When CaIr$_3$RhSr (R3m, No. 160) is calculated with PET-MAD-S 1.6 (machine-learned potential), the unit cell volume (hexagonal axes) is 330.8 Å³ and the number of formula units Z is 3. When AsInS$_2$ (P$\bar{6}$m2, No. 187) is calculated with SCAN, the unit cell volume (Z = 1) is 90.78 Å³ and the volume per atom is 22.70 Å³. When MnPb (P2$_1$3, No. 198) is calculated with DFT (PBEsol), the unit cell volume is 156.3 Å³ and the number of formula units Z is 4. When c-Si is calculated with GFN1-xTB (tight binding), the unit cell volume is 175.9 Å³ and the number of atoms in the cell is 8. We ran OFR2 on AuHf$_2$Pt (Cmmm, No. 65) and found that its unit cell volume (Z = 2) is 146.7 Å³. When tetragonal O$_3$PbTi (P4mm, No. 99) is calculated with DFT (PBE) (remark: doubtful: it relaxed to a cell whose proportions differ from the given one's by over 8%), the unit cell volume is 70.34 Å³ and the number of atoms in the cell is 5. When rock-salt SrO (Fm-3m) is calculated with DFT (r2SCAN), the unit cell volume (8 atoms) is 138.1 Å³. When Nb$_5$ZnZr$_2$ (P4/mmm, No. 123) is calculated with DFT (r2SCAN), the unit cell volume is 150.0 Å³ and the number of atoms in the cell is 8. When NbS$_8$WZr$_2$ (P3m1, No. 156) is calculated with rVV10, the unit cell volume is 252.9 Å³ and the number of formula units Z is 1. When Zn2Ge3O8 (Cmc21) is calculated with DFT (r2SCAN), the unit cell volume (Z = 4) is 526.8 Å³. When GeZnO2 (Pmc21) is calculated with WC, the unit cell volume (8 atoms) is 117.3 Å³ and the volume per atom is 14.67 Å³. When chalcopyrite As$_2$MgSi (I$\bar{4}$2d, No. 122) is calculated with mBEEF, the unit cell volume is 372.5 Å³, the number of atoms in the cell is 16 and the volume per atom is 23.28 Å³. When CS$_2$Y$_4$ (Cmmm, No. 65) is calculated with hybrid DFT (HSE06), the unit cell volume is 314.6 Å³, the number of atoms in the cell is 14 and the volume per atom is 22.47 Å³. We ran DFT (r2SCAN) on C$_3$Ta$_2$W$_2$ (C2/m, No. 12) and found that its unit cell volume is 164.3 Å³, its number of atoms in the cell is 14 and its volume per atom is 11.73 Å³. We ran r²SCAN+rVV10 on GeS$_7$Sb$_4$ (P$\bar{3}$m1, No. 164) and found that its unit cell volume (12 atoms) is 281.7 Å³ and its volume per atom is 23.47 Å³. We ran DFT-LDA on CuInSn (I4mm, No. 107) and found that its unit cell volume (Z = 2) is 118.4 Å³.